DFT results

SrLa2Zn3 [P4/mmm]
functional: DFT-r2SCAN
electronic density of states near the Fermi level (within about 0.2 eV): 0.760 states/eV per atom
orientationally averaged unscreened plasma frequency: 3.458 eV
unscreened plasma energy in the basal plane: 3.651 eV
intraband plasma frequency ω_p (E ∥ c): 3.036 eV
direction-averaged resistivity scaling figure of merit (ρ_0λ): 20.05 10⁻¹⁶ Ω m²
ρλ figure of merit for basal-plane transport: 17.99 10⁻¹⁶ Ω m²

K2Np2PuSe6 [C2/m]
functional: r2SCAN+rVV10
DOS at E_F: 0.25 per eV per atom

Nb3BaO8 [C2/m, monoclinic]
functional: PET-OMat-S (machine-learned potential)
VRH shear modulus G: 22.45 GPa
aggregate Young's modulus Y (VRH): 57.90 GPa
Poisson's ratio (Hill): 0.290
polycrystalline longitudinal sound velocity: 4.319 km s⁻¹
v_t (polycrystal): 2.350 km s⁻¹
Debye temperature from elastic wave velocities: 295.0 K

PbCdSSe [R3m, rhombohedral]
functional: mBEEF
calculated band gap: 1.37 eV

Fe4MgP12 [Im-3, cubic]
functional: DFT-r2SCAN
3d orbital population per Fe atom (occupied states): 7.1
occupied Fe 3d band center relative to the Fermi level: -1.65 eV
3p orbital population per P atom (occupied states): 3.5
occupied P 3p band center relative to the Fermi level: -4.06 eV

FeNaK3Cl6 [C2/m, monoclinic]
functional: r2SCAN+U+rVV10 shifted to the HSE06 gap
long-wavelength index of refraction: 1.61
electronic dielectric constant: 2.58
refractive index at 589 nm: 1.63
double refraction at long wavelengths: 0.007
birefringence value (Δn) at λ = 589 nm: 0.008
Abbe number V_d: 41
observed: FeNaK3Cl6 (rinneite, R-3c): size of the birefringence = 0.001 (single crystal, at 589 nm); FeNaK3Cl6 (rinneite): refractive index = 1.589 (at 589 nm, single listed index)

MnLaGeO5 [P-1, triclinic]
functional: r2SCAN+U
elastic stiffness C44: 43.3 GPa
elastic stiffness C55: 63.1 GPa
elastic stiffness C66: 56.6 GPa
elastic stiffness C14: 6.5 GPa
elastic stiffness C15: -2.4 GPa
elastic stiffness C16: -23.1 GPa

KAuSe2 [P4/mbm]
functional: r2SCAN + spin-orbit coupling
remark: The undoped crystal's own electrons and holes change the coefficient by 10 μV/K or more up to 10¹⁹ per cm³ at 900 K, and the second set's often at heavier doping and lower temperature too. Those values, of which some even have their sign reversed, hang on the gap, and on giving electrons and holes the same relaxation time. r2SCAN usually makes a gap too narrow. HSE06 gives these bands a gap of 1.60 eV
S_a (undoped, 600 K): 605 μV K⁻¹
S_a (undoped, 900 K): 479 μV K⁻¹
Seebeck tensor component S_cc at 600 K without doping: -938 μV K⁻¹
Seebeck tensor component S_cc at 900 K without doping: -652 μV K⁻¹

Bi3Ba [C2/m, monoclinic]
functional: r2SCAN+rVV10
elastic stiffness C46: -2.9 GPa

potassium magnesium chloride (KMgCl3) [P4/mbm, tetragonal], positive charge carriers (holes)
functional: r2SCAN + spin-orbit coupling
S (300 K, doping 1e+18 cm⁻³): 663 μV K⁻¹
S (300 K, doping 1e+19 cm⁻³): 466 μV K⁻¹
S (300 K, doping 1e+20 cm⁻³): 275 μV K⁻¹
S (300 K, doping 1e+21 cm⁻³): 110 μV K⁻¹

Na2Se2O7 [P-1, triclinic]
functional: DFT-r2SCAN
shear modulus: 15.8 GPa
Young's modulus (Y): 40.3 GPa
Poisson ratio (ν): 0.27
density: 3.41 g/cc
inverse volume compressibility: 28.8 GPa
universal anisotropic index: 1.3

Na2KSb [Fm-3m, cubic]
functional: DFT (LDA)
formation enthalpy: -0.49 eV atom⁻¹

HfY3N4 [Cmmm, orthorhombic]
functional: DFT-r2SCAN
density: 7.60 g/cc
formation energy ΔE_cp relative to the most competing phases: 10 meV/atom
energy of cohesion: 6.72 eV atom⁻¹
DOS at E_F: 0.14 per eV per atom

LuSb3O6 [R-3, rhombohedral]
functional: DFT-r2SCAN
magnetic moment per atom: 0.00 Bohr magnetons per atom

Ti2MnRh [P4/mmm]
functional: DFT-r2SCAN
free-carrier plasma frequency: 2.7 eV
root mean square electron velocity on the Fermi surface: 0.46 ×10⁶ m/s
sum of the spin-up and spin-down DOS at the Fermi energy: 0.18 per eV per atom
electron–phonon coupling constant λ: 0.08
λ_tr: 0.08
λ_tr-weighted median phonon energy: 26 meV

C2/m TaAs2(20-1) on P63/mcm Zr5Al3C(10-10)
functional: r2SCAN+rVV10
ideal work of separation: 2.88 J/m^2
shortest distance across the interface: 2.33 Å
contact potential: 0.532 eV

Pa3LiO8 [Pm-3m, cubic]
functional: DFT-HSE06
remark: without LO-TO splitting
highest-frequency Γ mode without LO–TO splitting: 698 cm-1

C16H14INO [P21, monoclinic]
functional: r2SCAN+rVV10
absolute value of the nuclear quadrupole coupling constant of nitrogen: 4.41 MHz
position of the highest-frequency peak in the nitrogen NQR spectrum: 3.57 MHz
V_zz(I): 107 ×10²¹ V/m²
iodine electric field gradient (EFG) asymmetry parameter: 0.06
absolute value of the nuclear quadrupole coupling constant of iodine: 1772 MHz
position of the highest-frequency peak in the iodine NQR spectrum: 531 MHz

K3MgBr5 [I4/mcm]
functional: r2SCAN+rVV10 shifted to the HSE06 gap
long-wavelength index of refraction: 1.69
electronic dielectric constant: 2.85
refractive index at 589 nm: 1.72
double refraction at long wavelengths: 0.006
birefringence value (Δn) at λ = 589 nm: 0.006
Abbe number V_d: 37

C18H16BrS8 [P-1, triclinic]
functional: r2SCAN+rVV10
imaginary part of the dielectric constant due to interband transitions at 0.5 eV: 0.87
imaginary part of the dielectric constant due to interband transitions at 0.75 eV: 0.83
imaginary part of the dielectric constant due to interband transitions at 1 eV: 0.01
imaginary part of the dielectric constant due to interband transitions at 1.25 eV: 0.00
imaginary part of the dielectric constant due to interband transitions at 1.5 eV: 0.00
imaginary part of the dielectric constant due to interband transitions at 2 eV: 1.2

calcium fluoride (CaF2) [Fm-3m, cubic], vacancy-La pair (V_F–La_Ca)
functional: DFT-r2SCAN
remark: the host may rearrange around La_Ca(-1)
pair binding energy (positive if bound) for La_Ca′ + V_F′ -> (La_Ca-V_F)′′: 0.15 eV

Zr6GaC4 [Cmcm], (021) surface, ending in half a plane of Zr over ZrGa
functional: DFT-r2SCAN
directionally averaged tensile surface stress: 1.6 N/m

Pt3CuZn6 [P21/m]
functional: DFT-r2SCAN
plasma frequency ω_p: 5.78 eV
square root of the mean-square Fermi velocity: 8.07 ×10⁵ m/s
λ × ρ_0: 12.5 ×10⁻¹⁶ Ω m²
min. plasma freq.: 4.35 eV
ħω_p (max): 7.42 eV
resistivity scaling figure of merit ρλ for the best axis: 7.92 ×10⁻¹⁶ Ω m²

Gd2BaO4 [Fd-3m, cubic]
functional: DFT-r2SCAN
energy separation to the next valence band of the same spin: 0.30 eV